Calculations on half-Heusler TiPdSb with r²SCAN yield a permittivity at 633 nm (ε1) of 17 and a permittivity at 633 nm (ε2) of 14.
Calculations on BeCoSi2O6 (Ibam) with r2SCAN+U yield an electron mass (along a) of 36 m_e.
Calculations on MnAu3Zn4 (I4/mmm, tetragonal) with r²SCAN yield a states at the Fermi level per eV per atom of its element (Mn 3d) of 0.31, a states at the Fermi level per eV per atom of its element (Au 5d) of 0.045 and a states at the Fermi level per eV per atom of its element (Zn 3d) of 0.004.
Calculations on Cu2MnGe (P4/mmm, tetragonal) with r²SCAN yield a width of hyperbolic range of 0.00 eV and a mean interband ε2 from 800 to 2500 nm of 44.
With r²SCAN, we obtain for LaPN2 (C2/c, monoclinic) a strongest infrared line of 970 cm-1, a strongest infrared line's intensity of 2275 km/mol, a total infrared intensity of 4602 km/mol and a highest polar longitudinal frequency of 1089 cm-1.
With r2SCAN+rVV10, we obtain for P6/mmm YSi2(10-10) on Pbca ZnSb(100) a shortest distance across of 2.41 Å and an interface dipole of -0.21 eV.
Calculations on Na2Ti5Se8 (Cm, monoclinic) with r²SCAN yield a density of 4.84 g/cm³, an energy above competing phases of 68 meV/atom, a cohesive energy of 4.37 eV/atom and a states at Fermi level of 0.33 per eV per atom.
With r2SCAN+rVV10, we obtain for La6P5Te (C2/m, monoclinic) a resistivity times mean free path along worst axis of 43.8 ×10⁻¹⁶ Ω m².
Calculations on LiHgInSb2 (R3m, rhombohedral) with r2SCAN+rVV10 yield a density of 6.54 g/cm³, a cohesive energy of 2.36 eV/atom and a states at Fermi level of 0.01 per eV per atom.
With r²SCAN, we obtain for KCu2Se2 (I4/mmm) a plasma energy of 2.6 eV, a root mean square Fermi speed of 0.33 ×10⁶ m/s, a coupling weighted logarithmic mean phonon energy of 9.6 meV, a coupling weighted root mean square phonon energy of 13 meV, a lambda times mean square phonon energy of 43 meV² and a phonon energy below which half of lambda lies of 9.4 meV.
With r²SCAN, we obtain for fluorite CaF2 (uniaxial strain ∥ [110]: -1%) a static dielectric constant of 7.1. Experiment gives unstrained CaF2 (Fm-3m) a static permittivity of 6.64 (303 K).
With HSE, we obtain for a Mo atom occupying an Al lattice site in wurtzite AlN an emission width at 300 K (hole capture at charge 0) of 0.59 eV.
With r²SCAN, we obtain for Pr2Co14Al3 (R-3m, rhombohedral) a states at the Fermi level per eV per atom of its element (Pr 5d) of 0.72, a states at the Fermi level per eV per atom of its element (Co 3d) of 1.03 and a states at the Fermi level per eV per atom of its element (Al 3p) of 0.32.
Calculations on Ag6TeS6 (R-3m) with HSE (remark: without LO-TO splitting) yield a highest zone-center phonon frequency of 335 cm-1.
Calculations on Ca2ZrPd9 (P4/mmm, tetragonal) with r²SCAN yield a mean Bader charge (Ca) of 1.33 e, a mean Bader charge (Zr) of 1.83 e and a mean Bader charge (Pd) of -0.50 e.
With DD-RSH-CAM, we obtain for Na vacancy in KNa2YSi6O15 (Imma) (remark: further charges may be stable) a transition level above valence band (0/-1) of 3.06 eV and a transition level below conduction band (0/-1) of 6.53 eV.
Calculations on CuAlTe2(103) [I-42d] on a CuGaTe2(103) [I-42d] substrate, coincidence cell 2 with r2SCAN+rVV10 yield a work of separation of 1.37 J/m², a shortest distance across of 2.56 Å and an interface dipole of 0.31 eV.
Calculations on Ca3CeTi4O12 (Pm, monoclinic) with r2SCAN+U yield an electrons per atom (filled shells, O 2p) of 5.0 and a band centre from the Fermi level (filled shells, O 2p) of -5.38 eV.
Calculations on CsCuZnSe2 (Cmme, orthorhombic) with HSE yield a lattice constant a of 6.322 Å, a lattice constant b of 14.31 Å and a lattice constant c of 6.289 Å.
With LDA, we obtain for ScNi2Si2 (I4/mmm) a calculated band gap of 0.00 eV.
Calculations on Ca3Ti2O7 (I4/mmm, tetragonal) with r2SCAN+rVV10 yield a net magnetic moment of 0.00 μB/atom.
With r2SCAN+rVV10 with HSE06 band edges, we obtain for F on Te's site in Ag2SnTe2Se (Cmc21) (in the growth that favours it most) (remark: further charges may be stable) a formation energy with Fermi level in mid gap of 1.24 eV.
With r²SCAN, we obtain for the Mg3Ni2(021) surface (P21/m, monoclinic) (spin polarization neglected) (remark: perhaps lowered by a distortion) a surface energy of 1.08 J/m2.
Calculations on Ca6SnSe2S6 (Fm-3m) with r²SCAN yield a mean electron effective mass of 0.38 m_e.
With PBEsol+DMFT at 600 K with a fixed double counting, paramagnetic, we obtain for Ni2Pd2Cu (I4/mmm, tetragonal) (double counting: fixed, bands: pbesol, kelvin: 600) a paramagnet's gap by DMFT of 0.0 eV, a mass enhancement by DMFT of 2.17, an electronic heat capacity coefficient γ by DMFT, per formula unit of 66.5 mJ/(mol K²), a paramagnet's largest lasting local moment along one axis by DMFT of 0.48 μB and a largest instantaneous local moment along one axis by DMFT of 1.06 μB.
Calculations on Mn3FeAs4 (P2/m, monoclinic) with r2SCAN+SOC yield an orbital moments (spins along b, Fe) of 0.065 μB.
Calculations on Mn2TiSe3 (Pm, monoclinic) with r2SCAN+rVV10 yield a shear modulus of 21.6 GPa, a Young's modulus of 55.5 GPa, a Poisson ratio of 0.28, a density of 5.38 g/cm³, a hydrostatic bulk modulus of 41.2 GPa and a universal anisotropy index of 1.2.
With r2SCAN+D3(BJ), we obtain for SrAl2S4 (I422) (+1.6% biaxial strain in the (110) plane) a volume of 23.6 Å³/atom.
Calculations on Cd4Al6O12Te (I-43m) with r²SCAN yield an electronic permittivity of 3.29, an ionic permittivity of 3.76, a refractive index of 1.81, a birefringence of 0.000, a reflectance below the gap of 0.084 and an electronic polarisability of 37.4 Å³ per formula unit.
With r2SCAN+rVV10, we obtain for MnPSe3 (R-3, rhombohedral) (calculated at 300 K) a frequency below which heat is carried in 100 nm grains (50%) of 46 cm-1 and a frequency below which heat is carried in 100 nm grains (90%) of 99 cm-1.
With GW (G0W0 from r2SCAN), we obtain for RbNaAg2Se2Te4 (C2, monoclinic) a calculated band gap of 0.53 eV.
Calculations on CaMgGe3 (Pmn21, orthorhombic) with LDA yield a density of states within about 0.2 eV of the Fermi level of 0.142 states/eV per atom.